Calculated properties

- tetragonal Ni3Pt12Cu [P4/mmm, no. 123]: r²SCAN formation energy -0.10 eV/atom
- orthorhombic IrAuIn2 [Pmmm, no. 47]: GGA-PBEsol formation energy -0.05 eV/atom
- Rb3Dy3US8 [R-3m]: r2SCAN+rVV10 formation energy -2.10 eV/atom
- orthorhombic LaPd4Zn [Cmmm, no. 65]: HSE formation energy -0.88 eV/atom
- trigonal SrMgPt2Si2 [P-3m1, no. 164]: r²SCAN formation energy -0.91 eV/atom
- Y3Ni2AuAl3 [P-62m]: OFR2 (remark: doubtful: it includes the strain energy of another functional's geometry) formation energy -0.65 eV/atom
- orthorhombic MgRuZn [Imma, no. 74]: r²SCAN formation energy -0.13 eV/atom
- orthorhombic ScZnGaAl [Pmmm, no. 47]: r²SCAN formation energy -0.49 eV/atom
- rhombohedral KNa2YCl6 [R3, no. 146]: r2SCAN+rVV10 formation energy -2.40 eV/atom
- EuYIn2 [P4/mmm]: r²SCAN formation energy -0.61 eV/atom
- tetragonal AgIn3Sb2Te2 [P-4m2, no. 115]: r²SCAN formation energy -0.30 eV/atom
- RbVF4·2H2O [C2/c]: r2SCAN+U formation energy -2.17 eV/atom
- orthorhombic ordered CdSe0.25S0.75 [Pmn21, no. 31]: r2SCAN+rVV10 formation energy -0.77 eV/atom
- trigonal Re2WS4Te2 [P3m1, no. 156]: rev-vdW-DF2 formation energy -0.23 eV/atom
- orthorhombic Y7Ga3N2 [Cmmm, no. 65]: r²SCAN formation energy -0.99 eV/atom
- Ga5AlSb6 [P31m]: HSE (remark: doubtful: it includes the strain energy of another functional's geometry) formation energy -0.25 eV/atom
- monoclinic KZnAsTe3 [P21/m, no. 11]: r2SCAN+rVV10 formation energy -0.51 eV/atom
- monoclinic NaTiVS4 [Cm, no. 8]: r²SCAN formation energy -1.42 eV/atom
- Cs9Os4O21 [P1]: r²SCAN formation energy -1.44 eV/atom
- orthorhombic Hf5C4O [Immm, no. 71]: r²SCAN formation energy -1.51 eV/atom
- hexagonal Ba4In5 [P63/mmc, no. 194]: r²SCAN formation energy -0.56 eV/atom
- triclinic C13H16N2O4 [P-1, no. 2]: r2SCAN+rVV10 formation energy -0.24 eV/atom
- monoclinic FeAsSe [P21/c, no. 14]: PET-OMat-S (machine-learned potential) formation energy -0.33 eV/atom
- orthorhombic Na15SnGe8P [Cmcm, no. 63]: r²SCAN formation energy -0.26 eV/atom